Simulation summary

Crystal & Space group & Theory & C$_{abs}$/V of a small sphere in water (400–700 nm) [μm²/μm³] & C$_{abs}$/V of a small sphere in water (700–1350 nm) [μm²/μm³] \\
\hline
Sc$_3$CoAl$_3$Sn$_2$ & No. 189 & r2SCAN & 11 & 3.9 \\
Pt6In2H & Fm-3m & r2SCAN & 12 & 2.2 \\
Ca$_8$Mg$_2$Sn & No. 71 & r2SCAN & 43 & 7.6 \\
ZrTi$_2$Te & No. 63 & r2SCAN & 14 & 5.2 \\
Sc$_3$HfC$_2$Se$_2$ & No. 156 & r2SCAN & 12 & 5.0 \\
ZrNiZn & No. 189 & r2SCAN & 13 & 5.5 \\
CaPtCuGe$_2$ & No. 119 & r2SCAN & 24 & 7.7 \\
CaNi$_2$Ge & No. 194 & r2SCAN & 28 & 6.4 \\